When Sc5PTe5 in C2/m, no. 12 is calculated with r²SCAN+rVV10, the cell volume per atom is 25.7 A^3/atom.